SeZn, -0.8% uniaxial strain along [001] | r2SCAN | theoretical band gap 1.85 eV; vs observed: unstrained SeZn (F-43m): band gap 2.6 eV (300 K)